First-principles data

- S$_{6}$TaTe$_{2}$W$_{3}$ (Imm2, orthorhombic): HSE06+D3(BJ) unit cell volume 448.5 Å³, number of atoms in the cell 24, volume per atom 18.69 Å³
- strontium yttrium scandium arsenide (Sr$_{3}$YScAs$_{4}$) (Cm, monoclinic): r2SCAN cell volume V 4150 Å³, number of formula units Z 16
- orthorhombic PtMg2Sm (Cmcm): r2SCAN cell volume (Z = 4) 356.0 Å³, volume per atom 22.25 Å³
- HgS$_{2}$Se$_{2}$Zn$_{3}$ (Pm, monoclinic): SOGGA unit cell volume 176.0 Å³, number of formula units Z 1, volume per atom 22.00 Å³
- gallium titanium nitride (GaTiN$_{2}$) (Amm2, orthorhombic): r2SCAN conventional cell volume (Z = 40) 1674 Å³
- LiGa2 (P6/mmm): SevenNet-0 (machine-learned potential) cell volume 50.71 Å³, number of formula units Z 1, volume per atom 16.90 Å³
- K$_{4}$SrCd$_{3}$Bi$_{4}$ intermetallic (I$\bar{4}$2m, tetragonal): PBEsol volume of the conventional unit cell 850.1 Å³, number of atoms in the cell 24
- orthorhombic yttrium manganate (Pnma, orthorhombic): r2SCAN+U+rVV10 unit cell volume 225.4 Å³, number of formula units Z 4, volume per atom 11.27 Å³